Simulation summary

HISS run on ScIn3 (space group Fm-3m) finished: unit cell volume = 390.3 Å³, number of formula units Z = 4
PBEsol run on SrCaHf2O6 (space group P4/mmm, tetragonal) finished: unit cell volume = 135.7 Å³, number of formula units Z = 1, volume per atom = 13.57 Å³
r2SCAN run on Lu8C3N (space group R-3m) finished: volume of the unit cell (hexagonal axes) = 718.2 Å³, number of atoms in the cell = 36, volume per atom = 19.95 Å³
HSE06 run on Ti3Ru2Au (space group P4/mmm, tetragonal) finished: cell volume V = 91.23 Å³, number of atoms in the cell = 6
r2SCAN run on Pr2PdSn6 (space group Cmmm, orthorhombic) finished: conventional cell volume (18 atoms) = 480.1 Å³, volume per atom = 26.67 Å³
r2SCAN+rVV10 run on Fe3TaSe5 (space group C2, monoclinic) finished: conventional cell volume = 1593 Å³, number of formula units Z = 8
LDA run on Ca2Cu2PAs (space group P-6m2, hexagonal) finished: unit cell volume (6 atoms) = 107.3 Å³
r2SCAN+rVV10 run on Sb4O5Br2 (space group P21/c) finished: volume of the unit cell (22 atoms) = 451.7 Å³, volume per atom = 20.53 Å³
LDA run on 3R-CuInO2 finished: volume of the conventional unit cell (hexagonal axes) = 157.4 Å³, number of atoms in the cell = 12, volume per atom = 13.12 Å³
PET-MAD-S 1.6 (machine-learned potential) run on TaWO3 (space group Cm) finished: unit cell volume (20 atoms) = 222.7 Å³
r2SCAN run on Sc2Pd9Pt (space group P4/mmm, tetragonal) finished: cell volume (12 atoms) = 185.4 Å³
PET-OMAD-S (machine-learned potential) run on NaLiNb2O6 (space group R3, rhombohedral) finished: unit cell volume (hexagonal axes) = 358.3 Å³, number of atoms in the cell = 30, volume per atom = 11.94 Å³
r2SCAN run on Y2NiSi3 (space group C222_1, orthorhombic) finished: cell volume = 440.9 Å³, number of formula units Z = 4
r2SCAN run on BaIn2ZrSe6 (space group P2_1/m, monoclinic) finished: unit-cell volume (Z = 2) = 564.4 Å³
r2SCAN run on SrCaIn2Al2Te8 (space group P422, tetragonal) finished: volume of the unit cell = 488.0 Å³, number of formula units Z = 1
MACE-MPA-0 (machine-learned potential) run on Sc4Pd2AuIn (space group R-3m, rhombohedral) finished: volume of the unit cell (hexagonal axes, 24 atoms) = 476.1 Å³
SevenNet-l3i5 (machine-learned potential) run on AlGaPAs (space group R3m) finished: cell volume V (hexagonal axes) = 264.6 Å³, number of formula units Z = 3, volume per atom = 22.05 Å³
WC run on In4Co (space group I4/mmm, tetragonal) finished: volume of the conventional unit cell = 215.5 Å³, number of atoms in the cell = 10
r2SCAN run on tetragonal HfO2 finished: unit-cell volume = 65.63 Å³, number of atoms in the cell = 6
PBEsol run on Cs3LuBrCl5 (space group P1, triclinic) finished: unit cell volume (Z = 1) = 375.0 Å³
B3LYP run on CsB3O5 (space group P2_12_12_1, orthorhombic) finished: unit cell volume = 523.1 Å³, number of atoms in the cell = 36
PBEsol run on NiRhBe2 (space group Fm-3m, cubic) finished: cell volume V = 152.5 Å³, number of atoms in the cell = 16
PET-OMat-S (machine-learned potential) run on delta-HfN finished: cell volume V (Z = 4) = 93.20 Å³
PET-OMat-S (machine-learned potential) run on MnIr8 (space group I4/mmm, tetragonal) finished: volume of the unit cell (Z = 2) = 256.1 Å³